- Pd2Ag (space group I4/mmm): PBEsol+DMFT electronic heat capacity coefficient γ 4.488 mJ/(mol K²)
- NbCrN (space group P4/nmm): PBEsol+DMFT electronic heat capacity coefficient γ 3.213 mJ/(mol K²)
- Ti3In (space group I4/mmm): PBEsol+DMFT electronic heat capacity coefficient γ 10.116 mJ/(mol K²)
- La2PdZnAs2O2 (space group P-4m2): PBEsol+DMFT electronic heat capacity coefficient γ 10.096 mJ/(mol K²)